monoclinic MoSeO4 (space group P2/m) by PET-OMat-S (machine-learned potential) -> conventional cell volume 71.89 Å³, number of formula units Z 1, volume per atom 11.98 Å³
monoclinic SrCoMoN3 (strontium cobalt molybdenum nitride) (space group Cc) by r²SCAN+rVV10 -> volume of the conventional unit cell 353.3 Å³, number of atoms in the cell 24, volume per atom 14.72 Å³
cubic YbWF6 (ytterbium tungsten fluoride) (space group Fm-3m) by SevenNet-0 (machine-learned potential) -> conventional cell volume (Z = 4) 618.7 Å³, volume per atom 19.33 Å³
nevskite (BiSe) (space group P-3m1) by SevenNet-l3i5+D3(BJ) (machine-learned potential) -> unit cell volume (Z = 6) 350.3 Å³
Rb2CoPdF6 (space group C2/m) by r²SCAN+U -> unit cell volume (40 atoms) 633.6 Å³
CrFe2PtPd2 (space group C2/m) by PET-OMat-S (machine-learned potential) -> unit cell volume 168.2 Å³, number of formula units Z 2
rhombohedral LaTaP2Cl2 (space group R-3m) by RPBE -> cell volume V (hexagonal axes) 432.1 Å³, number of atoms in the cell 18
triclinic NbSe2IBr (space group P-1) by r²SCAN+D3(BJ) -> cell volume (10 atoms) 280.4 Å³
tetragonal Y4InTe2S (space group I4/mmm) by PET-OMat-S (machine-learned potential) -> cell volume V (16 atoms) 442.5 Å³
monoclinic Li-Ba-Sr-Bi compound Li2BaSrBi2 (space group C2/m) by DFT (LDA) -> volume of the unit cell (12 atoms) 349.5 Å³
orthorhombic InGaPAs (space group Pmm2) by DFT (LDA) -> conventional cell volume (4 atoms) 93.92 Å³
triclinic K3AlZrBr10 (potassium aluminum zirconium bromide) (space group P1) by DFT-r2SCAN -> unit cell volume 591.6 Å³, number of formula units Z 1